First-principles data

r²SCAN predicts that GdCuAl (#189) has an atomic volume of 19 Å³/atom.